Computed values

crystal  space group  case  method  remark  result
SrLaGe  No. 62  -  r2SCAN meta-GGA  -  states at the Fermi level per eV per atom of its element (Sr 4d) 0.21; states at the Fermi level per eV per atom of its element (La 5d) 0.37; states at the Fermi level per eV per atom of its element (La 4f) 0.046; states at the Fermi level per eV per atom of its element (Ge 4s) 0.012; states at the Fermi level per eV per atom of its element (Ge 4p) 0.10
film of Ti2AlC (0001) [P63/mmc] on ZnV2O6 (10-1) [C2/m]  -  -  r2SCAN+rVV10  -  shortest distance across 2.02 Å; interface dipole -0.541 eV
LuAuGe  No. 186  electrons  r2SCAN+SOC  The undoped crystal's own electrons and holes change the coefficient by 10 μV/K or more up to 10²¹ per cm³ at 300 K, up to 10²¹ at 600 K and up to 10²¹ at 900 K, and the second set's often at heavier doping and lower temperature too. Those values hang on the overlap, and on giving electrons and holes the same relaxation time. r2SCAN can close a real gap  Seebeck coefficient at 600 K (doping 1e+18 per cm³) -50 μV/K; Seebeck coefficient at 600 K (doping 1e+19 per cm³) -51 μV/K; Seebeck coefficient at 600 K (doping 1e+20 per cm³) -64 μV/K; Seebeck coefficient at 600 K (doping 1e+21 per cm³) -90 μV/K
Pd2CuSn  No. 123  -  r2SCAN meta-GGA  -  reflectance (450 nm) 53 %; reflectance (550 nm) 59 %; reflectance (633 nm) 61 %; reflectance (650 nm) 61 %
C6H4Cl3CsN2O3  P21/m  (110) surface, ending in half a plane of H over 2 H, N, O, half a plane of H and OCl, from the bulk band edges  r2SCAN+rVV10  -  surface electron affinity 1.6 eV
SrAg(SeO3)2  No. 15  -  r2SCAN meta-GGA  -  energy above hull 58 meV/atom; cohesive energy 3.98 eV/atom; density 4.55 g/cm³
ZrRhP  No. 62  holes  r2SCAN+SOC  The undoped crystal's own electrons and holes change the coefficient by 10 μV/K or more up to 10²¹ per cm³ at 300 K, up to 10²¹ at 600 K and up to 10²¹ at 900 K, and the second set's often at heavier doping and lower temperature too. Those values, of which some even have their sign reversed, hang on the overlap, and on giving electrons and holes the same relaxation time. r2SCAN can close a real gap. HSE06 gives these bands no gap  Seebeck coefficient at 600 K (doping 1e+18 per cm³) 0 μV/K; Seebeck coefficient at 600 K (doping 1e+19 per cm³) 2 μV/K; Seebeck coefficient at 600 K (doping 1e+20 per cm³) 18 μV/K; Seebeck coefficient at 600 K (doping 1e+21 per cm³) 72 μV/K
Mg3Ru2  No. 213  -  r2SCAN meta-GGA  -  quadrupole coupling size (Ru) 78.7 MHz; highest NQR line (Ru) 23.6 MHz
LaZn2Ga  No. 38  -  r2SCAN meta-GGA  -  electrons per atom (filled shells, La 5d) 2.7; band centre from the Fermi level (filled shells, La 5d) -2.32 eV; electrons per atom (filled shells, La 4f) 0.2; band centre from the Fermi level (filled shells, La 4f) -1.50 eV; electrons per atom (filled shells, Zn 3d) 9.9; band centre from the Fermi level (filled shells, Zn 3d) -7.46 eV
DyPd2Si  Pnma  -  r2SCAN meta-GGA  -  plasma frequency 2.43 eV; rms Fermi velocity 3.44 ×10⁵ m/s; resistivity times mean free path 30.9 ×10⁻¹⁶ Ω m²; lowest plasma frequency 1.90 eV; highest plasma frequency 2.89 eV; resistivity times mean free path along best axis 22.5 ×10⁻¹⁶ Ω m²
Hf2MnRu  No. 123  -  r2SCAN meta-GGA  -  sizes of spin moments (with spin-orbit coupling, Hf) 0.30 μB; sizes of spin moments (with spin-orbit coupling, Mn) 2.98 μB; net spin moment (with spin-orbit coupling) 1.83 μB per formula unit
Al2HfN3  No. 156  -  r2SCAN meta-GGA  -  volume 11 Å³/atom